DFT results

According to DFT (PBEsol), Ba₂Ca₄Si₃GeO₁₄ in Pm has a conventional cell volume of 373.0 Å³ and a number of atoms in the cell of 24.
At the DFT (r2SCAN) level, HfTaCo in Fmmm shows a volume of the unit cell (24 atoms) of 391.4 Å³.
According to DFT (r2SCAN), Ca2Hf7O16 in R-3 has a conventional cell volume (hexagonal axes, 75 atoms) of 913.5 Å³.
According to DFT (PBEsol), Ba₃P₂O₈ in R3̄m has a unit cell volume (hexagonal axes) of 561.6 Å³ and a number of atoms in the cell of 39.
At the r2SCAN+rVV10 level, Li₂MgPaTe₄ in P2/m shows a volume of the unit cell (Z = 1) of 219.7 Å³.
At the DFT (r2SCAN) level, Zn₉Fe₃N₈ in P1̄ shows a unit cell volume of 455.2 Å³ and a number of atoms in the cell of 40.
According to MS-PBEl, Sr₂AuGa₃ in P6̄m2 has a unit cell volume of 158.1 Å³, a number of atoms in the cell of 6 and a volume per atom of 26.35 Å³.
At the r2SCAN+U level, NaTlUCl₆ in P3̄1c shows a cell volume V (Z = 2) of 592.7 Å³ and a volume per atom of 32.93 Å³.